YBi3 [Pmm2]; r2SCAN+rVV10; absorption cross section per particle volume (C_abs/V) for a small sphere immersed in water, 400 to 700 nm 12 μm²/μm³; absorption cross section per particle volume (C_abs/V) for a small sphere immersed in water, 700 to 1350 nm 3.3 μm²/μm³
Zr2Ni2Sn [Cmmm]; DFT-r2SCAN; absorption cross section per particle volume (C_abs/V) for a small sphere immersed in water, 400 to 700 nm 12 μm²/μm³; absorption cross section per particle volume (C_abs/V) for a small sphere immersed in water, 700 to 1350 nm 5.7 μm²/μm³
TaNb4Se2S2 [C2/m]; DFT-r2SCAN; absorption cross section per particle volume (C_abs/V) for a small sphere immersed in water, 400 to 700 nm 15 μm²/μm³; absorption cross section per particle volume (C_abs/V) for a small sphere immersed in water, 700 to 1350 nm 5.9 μm²/μm³
Ni₂Zr₃ [No. 71]; DFT-r2SCAN; absorption cross section per particle volume (C_abs/V) for a small sphere immersed in water, 400 to 700 nm 15 μm²/μm³; absorption cross section per particle volume (C_abs/V) for a small sphere immersed in water, 700 to 1350 nm 4.1 μm²/μm³
AuAs₄ [No. 14]; DFT-r2SCAN; absorption cross section per particle volume (C_abs/V) for a small sphere immersed in water, 400 to 700 nm 11 μm²/μm³; absorption cross section per particle volume (C_abs/V) for a small sphere immersed in water, 700 to 1350 nm 5.2 μm²/μm³
Ag₂LaBa [No. 31]; DFT-r2SCAN; absorption cross section per particle volume (C_abs/V) for a small sphere immersed in water, 400 to 700 nm 28 μm²/μm³; absorption cross section per particle volume (C_abs/V) for a small sphere immersed in water, 700 to 1350 nm 7.4 μm²/μm³
AgPd₄Ca₂Sb₃ [No. 115]; DFT-r2SCAN; absorption cross section per particle volume (C_abs/V) for a small sphere immersed in water, 400 to 700 nm 27 μm²/μm³; absorption cross section per particle volume (C_abs/V) for a small sphere immersed in water, 700 to 1350 nm 8.4 μm²/μm³
Ga₁₁PdCa [No. 12]; DFT-r2SCAN; absorption cross section per particle volume (C_abs/V) for a small sphere immersed in water, 400 to 700 nm 6.5 μm²/μm³; absorption cross section per particle volume (C_abs/V) for a small sphere immersed in water, 700 to 1350 nm 1.8 μm²/μm³